monoclinic La6P3Se2S [#12] / r2SCAN+rVV10 / shear modulus 44.6 GPa / Young's modulus 113 GPa / Poisson ratio 0.26 / density 5.63 g/cm³ / hydrostatic bulk modulus 78.4 GPa / universal anisotropy index 1.3
monoclinic K3YBi2S6 [#12] / r2SCAN+rVV10 / volume 26.4 Å³ per atom